First-principles data

formula & space group & system & method & result \\
\hline
trigonal CuCoIrO$_{6}$ & P31c, no. 159 & - & hybrid DFT (HSE06) & theoretical least direct gap 1.31 eV \\
monoclinic Zn$_{3}$O(SO$_{4}$)$_{2}$ & P2$_{1}$/m, no. 11 & O$_{i}$, growth conditions giving the lowest defect formation energy & r2SCAN with HSE06 band edges & formation energy with Fermi level in mid gap 3.06 eV \\
TaMo2Te6 & C2/m & - & r2SCAN+rVV10 & plasma frequency 0.95 eV; rms Fermi velocity 2.04 ×10⁵ m/s; resistivity times mean free path 118 ×10⁻¹⁶ Ω m²; lowest plasma frequency 0.60 eV; highest plasma frequency 1.16 eV; resistivity times mean free path along best axis 82.1 ×10⁻¹⁶ Ω m² \\
tetragonal Sr$_{4}$SnBi & P4/mmm, no. 123 & - & DFT (r2SCAN) & resistivity times mean free path along worst axis 46.3 ×10⁻¹⁶ Ω m²; spin polarisation of current 68 % \\
monoclinic NiP$_{2}$O$_{6}$ & C2/c, no. 15 & - & r2SCAN+U & vibrational free energy (50 K) 99 meV/atom; vibrational free energy (100 K) 98 meV/atom; vibrational free energy (200 K) 92 meV/atom; vibrational free energy (298 K) 80 meV/atom; vibrational free energy (600 K) 13 meV/atom; vibrational free energy (1000 K) -126 meV/atom \\
tetragonal Sr$_{2}$NbMoO$_{6}$ & P4/mbm, no. 127 & - & DFT (r2SCAN) & volume 12.9 Å³/atom \\
orthorhombic CuSc$_{2}$O$_{4}$ & P2$_{1}$2$_{1}$2$_{1}$, no. 19 & - & DFT (r2SCAN) & formation energy -2.86 eV/atom \\
trigonal AgInP$_{2}$Se$_{6}$ & P$\bar{3}$1c, no. 163 & two-dimensional (2D) nanosheet, thickness of 2 layers & mBEEF & surface ionization energy 5.90 eV \\
tetragonal Mn$_{2}$Ga$_{5}$ & P4/mbm, no. 127 & - & DFT (PBEsol) & plasma energy (carriers by spin, majority) 2.6 eV; states at Fermi level (carriers by spin, majority) 0.16 per eV per atom; electron phonon coupling lambda (carriers by spin, majority) 0.28; transport electron phonon coupling (carriers by spin, majority) 0.27; plasma energy (carriers by spin, minority) 1.9 eV; states at Fermi level (carriers by spin, minority) 0.30 per eV per atom \\
rhombohedral Lu$_{3}$ScO$_{6}$ & R$\bar{3}$, no. 148 & Vac$_{O}$, 18f site at (0.03, 0.21, 0.4) & DD-RSH-CAM & transition level above valence band (-1/-2) 7.17 eV; transition level below conduction band (-1/-2) 0.15 eV \\
tetragonal NiCu$_{3}$Zn$_{4}$ & P4/mmm, no. 123 & - & DFT (r2SCAN) & spin polarisation at Fermi level 7 % \\
Rb7BiO2 & Cmmm & - & hybrid DFT (HSE06) & theoretical least direct gap 0.20 eV; theoretical band gap with spin-orbit coupling 0.00 eV \\
CsIrPbH6 & P3m1 & - & hybrid DFT (HSE06) & theoretical least direct gap 3.14 eV; theoretical band gap with spin-orbit coupling 2.74 eV; theoretical least direct gap with spin-orbit coupling 2.97 eV \\
RhBi/6H-SiC(000$\bar{1}$) & - & - & DFT (r2SCAN) & interface energy 1.01 J/m² \\
rhombohedral HgHfSe$_{2}$ & R$\bar{3}$m, no. 166 & - & r2SCAN+rVV10 & formation energy -1.11 eV/atom \\
orthorhombic Mn$_{5}$Rh$_{3}$ & Cmmm, no. 65 & - & DFT (r2SCAN) & net magnetic moment 0.58 μB/atom \\
monoclinic HfO$_{2}$ & P2$_{1}$/c, no. 14 & Mn$_{i}$ & hybrid DFT (HSE06) & emission width at 300 K (electron capture at charge +3) 0.66 eV \\
Ta2CrB2 & P4/mbm & - & DFT (r2SCAN) & plasma frequency 2.43 eV; rms Fermi velocity 2.97 ×10⁵ m/s; resistivity times mean free path 29.1 ×10⁻¹⁶ Ω m²; lowest plasma frequency 2.28 eV; highest plasma frequency 2.70 eV; resistivity times mean free path along best axis 22.3 ×10⁻¹⁶ Ω m² \\
V5Fe4Co & P4/mmm & - & DFT (r2SCAN) & wavelength (dip in reflectance) 620 nm; reflectance (dip in reflectance) 50 % \\
LiInSi$_{2}$O$_{6}$ pyroxene & - & for T = 600 K & DFT (r2SCAN) & median speed (heat carriers along the best direction) 2.9 km/s; median lifetime (heat carriers along the best direction) 2.0 ps \\
orthorhombic Ba$_{5}$Sn$_{2}$P$_{6}$ & Pbam, no. 55 & - & r2SCAN+rVV10 & elastic constant (C44) 19.6 GPa; elastic constant (C55) 17.1 GPa; elastic constant (C66) 32.4 GPa \\
orthorhombic RuSn$_{4}$(110) & Ccce, no. 68 & 5.5 Å thick layer & DFT (PBEsol) & mean distance to the nearest neighbour 2.646 Å; distance between the film's outermost nuclei 3.753 Å; shortest distance between two atoms 2.585 Å \\
SrY2Si3O10 & P-1 & F on O's site, site 2i at 0.03 0.71 0.04 & r2SCAN with HSE06 band edges & emission width at 300 K (hole capture at charge -1) 0.94 eV \\
orthorhombic La$_{3}$CoO$_{6}$ & Cmc2$_{1}$, no. 36 & for T = 300 K & r2SCAN+U & lattice thermal conductivity within one 100 nm grain (a) 1.8 W/(m K); lattice thermal conductivity within one 100 nm grain (b) 1.6 W/(m K); lattice thermal conductivity within one 100 nm grain (c) 2.5 W/(m K) \\